First-principles data

r2SCAN+rVV10 shifted to the HSE06 gap gives NbIBrCl2 [Immm] a theoretical absorption onset relative to the band gap of 0.39 eV, a photon energy hν at the 10 per micron onset of direct absorption of 3.08 eV, an optical absorption coefficient for vertical transitions at a wavelength of 589 nm of 0.39 per μm and a photovoltaic efficiency limit of a 0.5 μm film from direct optical transitions of 15.2 %. r2SCAN meta-GGA gives VNi4Pt4 [I4/mmm] a single-crystal elastic constant C11 of 386 GPa, a single-crystal elastic constant C12 of 152 GPa, a single-crystal elastic constant C13 of 193 GPa, a single-crystal elastic constant C33 of 329 GPa, a single-crystal elastic constant C44 of 139 GPa and a single-crystal elastic constant C66 of 74.8 GPa. r2SCAN meta-GGA predicts that Sc2CoCuC [P4/mmm] has an average QTAIM atomic volume of Sc of 10.9 Å^3, an average QTAIM atomic volume of Co of 16.0 Å^3, an average QTAIM atomic volume of Cu of 23.0 Å^3 and an average QTAIM atomic volume of C of 12.4 Å^3. r2SCAN meta-GGA predicts that Ta4FeNi [I422] has an electronic density of states N(EF) with SO coupling of 0.84 per eV per atom and a cohesive energy including spin-orbit coupling of 6.67 eV per atom. r2SCAN + spin-orbit coupling gives free holes in Pb2ZrTiO6 [I4mm] a 300 K Seebeck coefficient when doped to 1e+18 carriers per cubic centimeter of 495 uV/K, a 300 K Seebeck coefficient when doped to 1e+19 carriers per cubic centimeter of 299 uV/K, a 300 K Seebeck coefficient when doped to 1e+20 carriers per cubic centimeter of 123 uV/K and a 300 K Seebeck coefficient when doped to 1e+21 carriers per cubic centimeter of 35 uV/K. r2SCAN meta-GGA gives Ag2Zn9Ga [P4/mmm] (remark: elastically unstable) a single-crystal elastic constant C11 of 120 GPa, a single-crystal elastic constant C12 of 82.7 GPa, a single-crystal elastic constant C13 of 68.6 GPa, a single-crystal elastic constant C33 of 131 GPa, a single-crystal elastic constant C44 of -32.8 GPa and a single-crystal elastic constant C66 of -0.1 GPa. r2SCAN+rVV10 gives Ca5Au2Sb5 [C2/m] a volume of 27.4 Å3/atom. r2SCAN+rVV10 gives EuZn2Sb2 [P-3m1] an average QTAIM charge of Eu of 1.33 e, an average QTAIM charge of Zn of 0.35 e and an average QTAIM charge of Sb of -1.02 e.